When Co3GaGe2 (P6/mmm) is calculated with MACE-MPA-0 (machine-learned potential), the volume of the conventional unit cell (Z = 1) is 83.58 Å³ and the volume per atom is 13.93 Å³.
We ran PET-MAD-S 1.6 (machine-learned potential) on Nb3TiCN2 (Imm2) and found that its volume of the conventional unit cell (Z = 2) is 167.1 Å³.